First-principles data

When SrGeSe2 [Pmc21] is calculated with r²SCAN+rVV10, the density is 5.12 g/cm³, the energy above competing phases is 42 meV/atom and the cohesive energy is 4.15 eV/atom.
When 99Ru Mössbauer spectroscopy of GdRuO4 [C2/c] is calculated with r2SCAN meta-GGA, the isomer shift against Ru metal (Ru) is 0.01 mm/s, the quadrupole coupling (Ru) is 0.30 mm/s, the field gradient Vzz (Ru) is 3.84 ×10²¹ V/m² and the field gradient's asymmetry (Ru) is 0.71.
When Sr3NiRu2O9 [P-3m1] is calculated with r²SCAN+U shifted to the HSE06 gap, the calculated onset above band gap is 0.12 eV, the onset of direct absorption at 10 per μm is 3.01 eV, the direct absorption at 589 nm is 0.00 per μm and the efficiency of an ideal solar cell 0.5 μm thick by direct absorption is 9.9 %.
When conduction electrons in Sr3YRhO6 [R-3c] is calculated with r²SCAN + spin-orbit coupling (remark: The electrons are so heavy that they may hop rather than move in bands, which the calculation assumes), the Seebeck coefficient at 300 K (doping 1e+18 per cm³) is -780 μV/K, the Seebeck coefficient at 300 K (doping 1e+19 per cm³) is -582 μV/K, the Seebeck coefficient at 300 K (doping 1e+20 per cm³) is -384 μV/K and the Seebeck coefficient at 300 K (doping 1e+21 per cm³) is -193 μV/K.
When NiPdAu2Sb8 [I4/mmm] is calculated with HSE06 hybrid DFT, the volume is 24.5 Å³/atom.
When MgRh2Sb [P4/mmm] is calculated with r2SCAN meta-GGA, the colour CIELAB (L*) is 76, the colour CIELAB (a*) is 3, the colour CIELAB (b*) is -3 and the colour CIELAB (C*) is 4.
When ferroelectric lithium metatantalate is calculated with r2SCAN meta-GGA (remark: doubtful), the hole mass (harmonic mean over directions) is 1.838 m_e.
We ran PET-OMat-S (machine-learned potential) on Si_B in GaBNP [Pmc21] (1 in 8) and found that its substitution energy is 0.21 eV.
We ran PBEsol+DMFT on Na2NiS2 [Ibam] (remark: not the ground state) and found that its largest lasting moment of a d shell in the paramagnet is 0.426 μB, its largest instantaneous moment of a d shell is 1.115 μB and its mass enhancement of the quasiparticles is 1.575.
We ran r²SCAN+rVV10 on InGa2As3 [Cc] and found that its formation energy is -0.40 eV/atom.
When Pb2FeNbO6 [Fm-3m] is calculated with HSE06 hybrid DFT (remark: not the ground state), the lattice constant a is 7.978 Å, the density is 8.623 g/cm³, the mean distance to the nearest neighbour is 2.148 Å, the shortest distance from Fe to its first shell of neighbours is 2.015 Å and the longest distance from Fe to its first shell of neighbours is 2.015 Å. As measured, PbNb0.5Fe0.5O3 (alloy, rhombohedral perovskite, R3m) has a density of 8.47 g/cm³ (ceramic, 298 K, X-ray density, X-ray diffraction).
When ordered Sn0.125Si0.875 [Cm] (-1.6% biaxial strain in the (001) plane) is calculated with PET-OMat-S (machine-learned potential), the energy relative to the unstrained cell is 5.696 meV/atom and the mean in-plane stress, positive in tension is -2.593 GPa.